Simulation summary

Be4SeS3 [P-43m] by r2SCAN+rVV10 -> net magnetic moment 0.00 μB per formula unit
Sc2Ti2Ge2C [No. 139] by r2SCAN meta-GGA -> net magnetic moment 1.67 μB per formula unit